With DFT (r2SCAN), we obtain for Cd2Si2As3P in C2 a distance to the convex hull of 3 meV/atom, a cohesion energy of 3.16 eV/atom and a ρ_calc of 4.80 g/cm^3.
Calculations on BiIrS in P21/c with DFT (r2SCAN) yield a distance to the convex hull of 31 meV/atom, a cohesion energy of 4.43 eV/atom, a ρ_calc of 11.71 g/cm^3 and an energy of formation including the spin-orbit interaction of -0.274 eV/atom. In the lab, BiIrS (pyrite type, P213) shows a density of 12.41 g/cm³ (298 K, ordered, X-ray density).
With r²SCAN+rVV10, we obtain for TlCuSnCl6 in P-31c a distance to the convex hull of 63 meV/atom, a cohesion energy of 3.05 eV/atom, a ρ_calc of 3.99 g/cm^3 and an energy of formation including the spin-orbit interaction of -1.047 eV/atom.
With DFT (r2SCAN), we obtain for RbNaSnO3 in C2/c a distance to the convex hull of 37 meV/atom, a cohesion energy of 4.07 eV/atom, a ρ_calc of 4.68 g/cm^3 and an energy of formation including the spin-orbit interaction of -1.801 eV/atom.